Simulation summary

At the r²SCAN level, Al in an interstitial position (Al_i) in ScTaN2 (P63/mmc, no. 194) (remark: with one N atom pushed out of its site) shows an insertion voltage for a single Al atom of -3.55 V and a change in cell volume induced by one extra aluminum atom of 24.0 Å^3.